Pd<sub>2</sub>PuGeSi in No. 107 was studied in r2SCAN meta-GGA, where its formation energy per atom equals -0.77 eV per atom.

Within r2SCAN+rVV10, Mg2TeS in R3m is found to have a formation energy per atom of -1.27 eV per atom.